DFT results

r²SCAN+U predicts that Na1 O4 V2 in Pmmn has a mean Bader basin volume (Na) of 9.1 Å³, a mean Bader basin volume (V) of 7.3 Å³ and a mean Bader basin volume (O) of 14.7 Å³. r²SCAN+rVV10 predicts that Ra(OH)2·H2O in Pmc21 has a mean Bader basin volume (Ra) of 27.7 Å³, a mean Bader basin volume (O) of 17.3 Å³ and a mean Bader basin volume (H) of 2.1 Å³. r2SCAN predicts that Ba1 Y1 Zn2 in P4/mmm has a mean Bader basin volume (Ba) of 30.0 Å³, a mean Bader basin volume (Y) of 18.2 Å³ and a mean Bader basin volume (Zn) of 30.7 Å³. r²SCAN+rVV10 predicts that Ra2AgBr6 in P21/c has a mean Bader basin volume (Ag) of 18.1 Å³, a mean Bader basin volume (Ra) of 30.7 Å³ and a mean Bader basin volume (Br) of 37.6 Å³.